DFT results

Compound  Space group  Functional  Energy above the ground-state hull [meV per atom]  Cohesive energy (E_coh) [eV atom⁻¹]  D_calc [g/cm³]
triclinic C₇H₁₀B₂O₅  P-1, no. 2  r2SCAN+rVV10  207  5.03  1.50